First-principles data

At the r2SCAN+rVV10 with HSE06 band edges level, the PbO (100)/PtS (112) heterojunction shows a band offset VBM(PbO) − VBM(PtS) of -1.02 eV and a band offset CBM(PbO) − CBM(PtS) of 0.31 eV.
According to r2SCAN+rVV10 with HSE06 band edges, the GeSb₂Te₄ (0001)/MgTiO₃ (0001) heterojunction has a band offset VBM(GeSb₂Te₄) − VBM(MgTiO₃) of 1.86 eV.
At the r2SCAN+rVV10 with HSE06 band edges level, the CaF₂ (111)/SrV₂O₆ (001) heterojunction shows a band offset VBM(CaF₂) − VBM(SrV₂O₆) of -2.07 eV and a band offset CBM(CaF₂) − CBM(SrV₂O₆) of 3.22 eV.
According to r2SCAN+rVV10 with HSE06 band edges, the RuS₂ (100)/InP (100) heterojunction has a band offset VBM(RuS₂) − VBM(InP) of -0.621 eV and a band offset CBM(RuS₂) − CBM(InP) of -0.254 eV.
At the r2SCAN+rVV10 with HSE06 band edges level, R-3m AgScO2(0001) on P-1 Nb2Se9(010) shows a band offset VBM(AgScO₂) − VBM(Nb₂Se₉) of -0.515 eV and a band offset CBM(AgScO₂) − CBM(Nb₂Se₉) of 1.52 eV.
According to r2SCAN+rVV10 with HSE06 band edges, R-3m Sr3P2O8(0001) on P3221 SiO2(10-10) has a band offset VBM(Sr₃P₂O₈) − VBM(SiO₂) of 0.430 eV and a band offset CBM(Sr₃P₂O₈) − CBM(SiO₂) of 0.100 eV.
At the r2SCAN+rVV10 with HSE06 band edges level, the LiCl (100)/CuSbS₂ (001) heterojunction shows a band offset VBM(LiCl) − VBM(CuSbS₂) of -2.48 eV and a band offset CBM(LiCl) − CBM(CuSbS₂) of 3.77 eV.
According to r2SCAN+rVV10 with HSE06 band edges, R-3m Bi2Te3(0001) on P-3m1 ZrS2(0001) has a band offset VBM(Bi₂Te₃) − VBM(ZrS₂) of 1.08 eV.
At the r2SCAN+rVV10 with HSE06 band edges level, the tetragonal PbTiO₃ (100)/InSb (110) heterojunction shows a band offset VBM(PbTiO₃) − VBM(InSb) of -1.79 eV and a band offset CBM(PbTiO₃) − CBM(InSb) of 0.98 eV.
At the r2SCAN+rVV10 with HSE06 band edges level, P21/c CaTiSiO5(100) on Cmcm BaPdS2(010) shows a band offset VBM(CaTiSiO₅) − VBM(BaPdS₂) of -3.31 eV and a band offset CBM(CaTiSiO₅) − CBM(BaPdS₂) of 0.22 eV.
At the r2SCAN+rVV10 with HSE06 band edges level, P4mm BaTiO3(110) on R-3m Ba3V2O8(01-12) shows a band offset VBM(BaTiO₃) − VBM(Ba₃V₂O₈) of 0.413 eV and a band offset CBM(BaTiO₃) − CBM(Ba₃V₂O₈) of -1.64 eV.
At the r2SCAN+rVV10 with HSE06 band edges level, the CuInTe₂ (001)/tetragonal BaTiO₃ (100) heterojunction shows a band offset VBM(CuInTe₂) − VBM(BaTiO₃) of 0.919 eV and a band offset CBM(CuInTe₂) − CBM(BaTiO₃) of -1.53 eV.
According to r2SCAN+rVV10 with HSE06 band edges, the BaI₂ (001)/B₆O (101̄1) heterojunction has a band offset VBM(BaI₂) − VBM(B₆O) of -0.96 eV and a band offset CBM(BaI₂) − CBM(B₆O) of 0.13 eV.
At the r2SCAN+rVV10 with HSE06 band edges level, Cmcm Sr3Sn2O7(100) on P4/nmm BaHfN2(001) shows a band offset VBM(Sr₃Sn₂O₇) − VBM(BaHfN₂) of -2.36 eV and a band offset CBM(Sr₃Sn₂O₇) − CBM(BaHfN₂) of -0.374 eV.
At the r2SCAN+rVV10 level, P-4m2 CdZnTe2(100) [zincblende (110)] on I-42d AgAlTe2(110), fit 4 (remark: this method missed its lab check) shows a band offset VBM(CdZnTe₂) − VBM(AgAlTe₂) of 0.05 eV and a band offset CBM(CdZnTe₂) − CBM(AgAlTe₂) of -0.41 eV.
According to r2SCAN+rVV10 with HSE06 band edges, P63/mmc Zr2N2S(0001) on Pn-3m Cu2O(111) has a band offset VBM(Zr₂N₂S) − VBM(Cu₂O) of -0.33 eV and a band offset CBM(Zr₂N₂S) − CBM(Cu₂O) of -0.85 eV.
According to r2SCAN+rVV10 with HSE06 band edges, the Be₂C (111)/rhombohedral Al₂O₃ (011̄2) heterojunction has a band offset VBM(Be₂C) − VBM(Al₂O₃) of 4.54 eV and a band offset CBM(Be₂C) − CBM(Al₂O₃) of -1.75 eV.
According to r2SCAN+rVV10 with HSE06 band edges, the CsPbF₃ (100)/SnO₂ (100) heterojunction has a band offset VBM(CsPbF₃) − VBM(SnO₂) of 0.918 eV and a band offset CBM(CsPbF₃) − CBM(SnO₂) of 0.826 eV.
At the r2SCAN+rVV10 with HSE06 band edges level, the Ba₃P₁₄ (010)/MgSe₂ (100) heterojunction shows a band offset VBM(Ba₃P₁₄) − VBM(MgSe₂) of -0.120 eV and a band offset CBM(Ba₃P₁₄) − CBM(MgSe₂) of -0.350 eV.
At the r2SCAN+rVV10 with HSE06 band edges level, the hexagonal MoTe₂ (0001)/AlPO₄ (0001) heterojunction shows a band offset VBM(MoTe₂) − VBM(AlPO₄) of 3.06 eV and a band offset CBM(MoTe₂) − CBM(AlPO₄) of -3.58 eV.
At the r2SCAN+rVV10 with HSE06 band edges level, the MgMoN₂ (0001)/TiO₂ (110) (P4₂/mnm) heterojunction shows a band offset VBM(MgMoN₂) − VBM(TiO₂) of 3.29 eV and a band offset CBM(MgMoN₂) − CBM(TiO₂) of 1.19 eV.
According to r2SCAN+rVV10 with HSE06 band edges, the rhombohedral GeTe (112̄0)/polar orthorhombic ZrO₂ (110) heterojunction has a band offset VBM(GeTe) − VBM(ZrO₂) of 4.00 eV and a band offset CBM(GeTe) − CBM(ZrO₂) of -0.80 eV.
At the r2SCAN+rVV10 with HSE06 band edges level, the cubic CdSe (110)/LaInO₃ (001) heterojunction shows a band offset VBM(CdSe) − VBM(LaInO₃) of 1.13 eV and a band offset CBM(CdSe) − CBM(LaInO₃) of -1.83 eV.
According to r2SCAN+rVV10 with HSE06 band edges, F-43m InAs(110) on P63/mmc LiO(11-20) has a band offset VBM(InAs) − VBM(LiO) of 2.39 eV and a band offset CBM(InAs) − CBM(LiO) of -1.68 eV.